First-principles data

* Sc2Nb5Ga3Al20 (Cmmm): DFT-r2SCAN mass density 4.47 g/cm3, decomposition energy (negative if stable) 52 meV atom⁻¹, cohesive energy (E_coh) 4.42 eV per atom, electronic density of states at the Fermi level N(EF) 0.16 per eV per atom
* Al2 Ca1 O6 Th1 (R32): DFT-r2SCAN mass density 6.71 g/cm3, decomposition energy (negative if stable) 32 meV atom⁻¹, cohesive energy (E_coh) 6.78 eV per atom
* amorphous 78.8SiO2-16.4Sc2O3-4.8Ta2O5 (mol%): a learned potential ρ 2.993 g/cm3, number of atoms per unit volume 69.468 atoms/nm³, average cation CN 4.517
* Al1 C2 Sn1 Ti4 (P-6m2): DFT-r2SCAN mass density 5.207 g/cm3, average nearest-neighbor distance 2.321 Å, length of lattice vector a 3.114 Å, c lattice constant 13.71 Å, average nearest-neighbor distance at the 12-coordinate Sn site 3.035 Å
* Ag3 S8 Zr3 (R-3m): DFT-r2SCAN (remark: elastically unstable) mass density 4.54 g/cm3
* amorphous 84SiO2-16ZnO (mol%): r2SCAN+rVV10 (remark: a learned potential made the glass) ρ 2.566 g/cm3, Young's modulus 68.452 GPa, mean coordination of the cations 3.948, mean bond length 1.669 Å, ΔEf -2.793 eV per atom
* O6 Ti1 V2 (Pbcn): r2SCAN+U mass density 4.56 g/cm3
* Se8 V1 W3 (P-6m2): r2SCAN+rVV10 mass density 8.22 g/cm3
* F6 Mn1 Sn1 (R-3): r2SCAN+U mass density 4.13 g/cm3, decomposition energy (negative if stable) -93 meV atom⁻¹; vs experiment: density = 3.99 g/cm³ (LiSbF6 type, from X-ray cell)
* amorphous 55.6ZrO2-33.3TiO2-11.1La2O3 (mol%): r2SCAN+rVV10 (remark: a learned potential made the glass) ρ 5.30 g/cm3
* Rh5GeSi2 (P2/m): DFT-r2SCAN mass density 9.89 g/cm3, decomposition energy (negative if stable) 33 meV atom⁻¹, cohesive energy (E_coh) 5.73 eV per atom, electronic density of states at the Fermi level N(EF) 0.53 per eV per atom
* Fe1 Mn3 (Immm): DFT-r2SCAN mass density 7.28 g/cm3, decomposition energy (negative if stable) 47 meV atom⁻¹, cohesive energy (E_coh) 3.54 eV per atom, electronic density of states at the Fermi level N(EF) 0.76 per eV per atom